Computed values

r2SCAN, from the Fermi surface gives K2 Nb3 O9 Sn1 (P3m1) a mean intraband plasma frequency of 3.11 eV.

r2SCAN+D4, from the Fermi surface predicts that mitrofanovite Pt₃Te₄ has a mean intraband plasma frequency of 4.40 eV.

r2SCAN, from the Fermi surface predicts that Au1 Mg1 Zn1 (Pnma) has a mean intraband plasma frequency of 7.06 eV.

r2SCAN, from the Fermi surface predicts that F8 Nb3 O10 Ta3 (Cm) has a mean intraband plasma frequency of 2.63 eV.

r2SCAN, from the Fermi surface predicts that La2Ni15In11 (Cm) has a mean intraband plasma frequency of 2.26 eV.

r2SCAN, from the Fermi surface predicts that Al2 Au1 Pd1 (Fm3̄m) has a mean intraband plasma frequency of 7.75 eV.